DFT results

[PET-OMAD-S (machine-learned potential)] Ge2Sb2S5 in Cm: unit-cell volume = 404.5 Å³, number of formula units Z = 2